PET-OMat-S (machine-learned potential) run on rhombohedral InFe3Ir4O14 (space group R-3m) (remark: not the ground state) finished: Debye temperature from elastic wave velocities = 443.7 K
DFT-r2SCAN run on Ag3BeF5 (space group I4/mcm) finished: convex hull distance ΔE_hull = 2 meV atom⁻¹, cohesive energy = 3.82 eV per atom, ρ_calc = 6.32 g/cc
AM05 run on HfNi4Hg (space group F-43m) finished: theoretical bandgap energy = 0.0 eV
DFT-r2SCAN run on (112) tetragonal Ti2PdCu2 surface (space group P4/nmm) finished: workfunction = 4.0 eV